Simulation summary

Y5ScN6 (space group C2/m) was studied in r²SCAN, where its E_form equals -1.96 eV atom⁻¹.
Within r²SCAN, TiNi15Si4 (space group P4/mmm, No. 123) is found to have an E_form of -0.44 eV atom⁻¹.
Within PET-OMat-S (machine-learned potential), Mn2FePb3 (space group Cmmm, No. 65) is found to have an E_form of 0.31 eV atom⁻¹.
Within r²SCAN, Ti4WIr5 (space group P4/mmm) is found to have an E_form of -0.77 eV atom⁻¹.
Within PBEsol+D3(BJ), Ba2AlGeP (space group P2_1/m, No. 11) (remark: doubtful: it includes the strain energy of another functional's geometry) is found to have an E_form of -0.74 eV atom⁻¹.
Within rMS-RPBEl, MgAg2SnSe4 (space group I-42m) is found to have an E_form of -0.43 eV atom⁻¹.
Zr6Co5Ir (space group Cmmm, No. 65) was studied in r²SCAN, where its E_form equals -0.44 eV atom⁻¹.
Within r2SCAN+rVV10, C22H12S4 (space group C2/c, No. 15) is found to have an E_form of 0.08 eV atom⁻¹.
Within PBEsol, Ca3YPt4 (space group I4/mmm, No. 139) is found to have an E_form of -0.91 eV atom⁻¹.
Within r2SCAN+rVV10, ZrAu3 (space group Pmmn, No. 59) is found to have an E_form of -0.55 eV atom⁻¹.
Within r2SCAN+rVV10, Ba2FeSbS5 (space group Pnma, No. 62) is found to have an E_form of -1.43 eV atom⁻¹.
Rb3Bi(PO4)2 (space group P-3m1, No. 164) was studied in r²SCAN, where its E_form equals -2.26 eV atom⁻¹.
MnNi6Zn2 (space group Fmmm, No. 69) was studied in r²SCAN, where its E_form equals -0.13 eV atom⁻¹.
Within r²SCAN, Cu2Au3 (space group Immm, No. 71) is found to have an E_form of -0.04 eV atom⁻¹.
Within r2SCAN+rVV10, KZnP (space group P-6m2, No. 187) is found to have an E_form of -0.57 eV atom⁻¹.
Ta2Mo13 (space group P-1, No. 2) was studied in r²SCAN, where its E_form equals -0.07 eV atom⁻¹.